compound & symmetry & system & method & remark & result \\
\hline
L12 TiPd3 & - & Ta at the Ti position, 1 out of 8 & DFT-PBEsol & doubtful & electronic density of states near the Fermi level (within about 0.4 eV) 1.070 states/eV per atom \\
Sr5Bi3 & P63/mcm & La substituting for Sr (14-fold site), 1 in 20 & HISS & doubtful: a missing or small moment may come from starting with too little spin, or none & electronic density of states near the Fermi level (within about 0.4 eV) 0.239 states/eV per atom \\
Ba4Pt2ZnCuSb4 & #44 & - & rev-vdW-DF2 & - & electronic density of states near the Fermi level (within about 0.4 eV) 0.273 states/eV per atom \\
Ti2Nb5Mo & #139 & Ta at the Nb position (14-fold site), 1 out of 20 & hybrid DFT (HSE06) & - & electronic density of states near the Fermi level (within about 0.4 eV) 1.112 states/eV per atom \\
IrCu7 & #47 & - & DFT (r2SCAN) & - & electronic density of states near the Fermi level (within about 0.4 eV) 0.450 states/eV per atom \\
ordered Pd4Te0.5S0.5 & #81 & - & mBEEF & - & electronic density of states near the Fermi level (within about 0.4 eV) 0.502 states/eV per atom \\
BaMgPt2Ga2 & #12 & - & vdW-DF-C09 & - & electronic density of states near the Fermi level (within about 0.4 eV) 0.442 states/eV per atom \\
ordered Zr0.25Ti0.75Fe & #123 & - & DFT (r2SCAN) & - & electronic density of states near the Fermi level (within about 0.4 eV) 0.399 states/eV per atom \\
Ba2CuPoO6 & #225 & neutral antisite Cu on the Po sublattice, periodic cell with 40 atoms & DFT (r2SCAN) & - & electronic density of states near the Fermi level (within about 0.4 eV) 0.372 states/eV per atom \\
PuCo3 & #166 & under biaxial strain of +1% in the (0001) plane & DFT (LDA) & doubtful & electronic density of states near the Fermi level (within about 0.4 eV) 2.091 states/eV per atom; spin polarization near EF 68.48 %; largest local spin magnetic moment μ_spin 4.487 μ_B \\
NbPd14Au & #123 & neutral antisite Au on the Pd sublattice (site 2 of 5), periodic cell with 32 atoms & MS1 & - & electronic density of states near the Fermi level (within about 0.4 eV) 1.041 states/eV per atom \\
Magnéli phase Ti9O17 & - & under biaxial strain of +1% in the (010) plane & HISS & - & electronic density of states near the Fermi level (within about 0.4 eV) 0.288 states/eV per atom \\
HfZr2TiTe8 & #10 & under 2 GPa & HSE06+D3(BJ) & - & electronic density of states near the Fermi level (within about 0.4 eV) 0.238 states/eV per atom \\
orthorhombic Cu2GeSe3 & Imm2 & - & r2SCAN+SOC & - & electronic density of states near the Fermi level (within about 0.4 eV) 0.171 states/eV per atom \\
La2Pd4CuGa3 & P-4m2 & neutral Pd vacancy (site 3 of 3), 30-atom cell & DFT-PBEsol & - & electronic density of states near the Fermi level (within about 0.4 eV) 0.650 states/eV per atom \\
A15 V3Sn & #223 & Mo at the vanadium position, doped with 4.17% molybdenum & hybrid DFT (HSE06) & - & electronic density of states near the Fermi level (within about 0.4 eV) 0.827 states/eV per atom \\
PuIn3 & #221 & - & HSEsol & - & electronic density of states near the Fermi level (within about 0.4 eV) 0.867 states/eV per atom; spin polarization near EF -3.87 %; largest local spin magnetic moment μ_spin 5.293 μ_B \\
Nb3CuAu2Zn6 & Cmmm & - & DFT (LDA) & - & electronic density of states near the Fermi level (within about 0.4 eV) 0.413 states/eV per atom \\
TiV4W & F-43m & - & hybrid DFT (HSE06) & - & electronic density of states near the Fermi level (within about 0.4 eV) 1.151 states/eV per atom \\
YAg2Si2 & #139 & - & MS1 & - & electronic density of states near the Fermi level (within about 0.4 eV) 0.220 states/eV per atom \\
Ta2V4C3N3 & P3m1 & on the lattice of Ta2Nb4C3N3 & DFT-PBEsol & - & electronic density of states near the Fermi level (within about 0.4 eV) 0.612 states/eV per atom \\
LaSi3Ge2 & #44 & - & vdW-DF-cx & - & electronic density of states near the Fermi level (within about 0.4 eV) 0.447 states/eV per atom \\
Pt2NiCu9 & Cmmm & neutral Ni-on-Cu antisite (site 2 of 4), 24-atom cell & DFT-PBEsol & - & electronic density of states near the Fermi level (within about 0.4 eV) 0.705 states/eV per atom \\
Pd3Ni3Ag2AuGa6 & #146 & - & r2SCAN+rVV10 & - & electronic density of states near the Fermi level (within about 0.4 eV) 0.452 states/eV per atom \\